DFT results

formula & symmetry & theory & mean linear thermal expansion coefficient at room temperature within the full quasi-harmonic approximation (r2SCAN) [ppm/K] & r²SCAN fraction of the positive part of CTE(300 K) compensated by modes with γ$_{i}$ < 0 [%] \\
\hline
Ti$_{3}$MoGa$_{2}$ & No. 164 & r²SCAN & 8.6 & 0.00 \\